Simulation summary

Q: What does r²SCAN+rVV10 give for PbS2 (space group Pnnm)?
A: The electric field gradient (EFG) Vzz at lead nuclei is 8.83 ×10²¹ V/m², the asymmetry parameter η of the Pb EFG tensor is 0.22, the electric field gradient (EFG) Vzz at sulfur nuclei is 23.6 ×10²¹ V/m², the asymmetry parameter η of the S EFG tensor is 0.13, the S NQCC (absolute value) is 39.7 MHz and the highest S NQR frequency is 19.9 MHz.

Q: What does r²SCAN give for Cu5Pd4 (space group Immm)?
A: The electric field gradient (EFG) Vzz at palladium nuclei is 1.19 ×10²¹ V/m², the asymmetry parameter η of the Pd EFG tensor is 0.91, the Pd NQCC (absolute value) is 19.1 MHz and the highest Pd NQR frequency is 5.12 MHz.